Q: What does r2SCAN+U give for Er2Mo2O7 in P1?
A: The volume of the unit cell is 270.8 Å³, the number of formula units Z is 2 and the volume per atom is 12.31 Å³.

Q: What does r2SCAN+rVV10 give for Sn2Sc6N in P-3m1?
A: The cell volume V is 178.8 Å³ and the number of atoms in the cell is 9.

Q: What does r2SCAN+rVV10 give for NpBaRb2Te4 in P2/m?
A: The cell volume (8 atoms) is 331.6 Å³ and the volume per atom is 41.45 Å³.

Q: What does r2SCAN+rVV10 give for ordered YBr0.5Cl2.5 in Amm2?
A: The volume of the conventional unit cell (16 atoms) is 498.4 Å³ and the volume per atom is 31.15 Å³.

Q: What does r2SCAN give for A-type Y2O3 in P-3m1?
A: The unit cell volume is 67.36 Å³ and the number of atoms in the cell is 5.

Q: What does r2SCAN give for NiPt2Ti3Si3 in P3m1?
A: The volume of the conventional unit cell (Z = 1) is 144.1 Å³.

Task: estimate the PBE result for Ti2PdNiSi2 in Pmc21.
Answer: cell volume 169.0 Å³ and number of formula units Z 2

Q: What does LDA give for rhombohedral CsGeBr3 in R3m?
A: The unit-cell volume (hexagonal axes, 15 atoms) is 473.8 Å³.

Q: What does r2SCAN give for RhNiTa in P6_3/mmc?
A: The unit cell volume is 82.86 Å³, the number of atoms in the cell is 6 and the volume per atom is 13.81 Å³.

Q: What does r2SCAN give for BiCoY4 in P2_1/c?
A: The unit cell volume (48 atoms) is 1305 Å³ and the volume per atom is 27.19 Å³.

Task: estimate the r2SCAN+rVV10 result for Cu2GaSnTe4 in I-42m.
Answer: cell volume (Z = 2) 466.9 Å³

Task: estimate the PET-OMAD-S (machine-learned potential) result for Sb4SeTe5 in C2/m.
Answer: cell volume V (20 atoms) 610.3 Å³ and volume per atom 30.52 Å³

Task: estimate the LDA result for shandite (Pb2Ni3S2).
Answer: cell volume V (hexagonal axes, Z = 3) 343.9 Å³

Task: estimate the r2SCAN result for LuY2CuO6 in P-1.
Answer: conventional cell volume (10 atoms) 126.8 Å³

Task: estimate the PET-OMat-S (machine-learned potential) result for Si5C3Ge2 in Imm2.
Answer: conventional cell volume (20 atoms) 282.5 Å³ and volume per atom 14.13 Å³

Task: estimate the r2SCAN result for V5Ru6Ir in Immm.
Answer: unit cell volume (24 atoms) 324.2 Å³

Q: What does r2SCAN give for V3TaC in Pnma?
A: The unit cell volume (20 atoms) is 242.2 Å³ and the volume per atom is 12.11 Å³.

Q: What does r2SCAN give for Nb2As3 in C2/m?
A: The unit cell volume (Z = 4) is 388.5 Å³ and the volume per atom is 19.43 Å³.

Q: What does r2SCAN give for HgPb5S3Te3 in P3m1?
A: The cell volume V is 458.2 Å³ and the number of atoms in the cell is 12.

Q: What does r2SCAN+D3(BJ) give for Zr2SnS3Se3 in R3?
A: The volume of the conventional unit cell (hexagonal axes, 27 atoms) is 665.0 Å³ and the volume per atom is 24.63 Å³.

Q: What does r2SCAN give for AgPrSb2 in P4/nmm?
A: The conventional cell volume is 210.0 Å³ and the number of formula units Z is 2.

Q: What does r2SCAN give for Ca4Cu3Au in Pmm2?
A: The unit-cell volume is 192.6 Å³ and the number of atoms in the cell is 8.

Task: estimate the PBEsol result for γ-Si3N4.
Answer: volume of the conventional unit cell (Z = 8) 464.7 Å³

Q: What does r2SCAN give for Fe3Ca8N8 in C2/m?
A: The volume of the conventional unit cell is 600.0 Å³ and the number of atoms in the cell is 38.